Simulation summary

compound  space group  functional  unit cell volume [Å³]  number of formula units Z
Cu3Mg3S5Se  P3m1, trigonal  DFT (r2SCAN)  246.0  1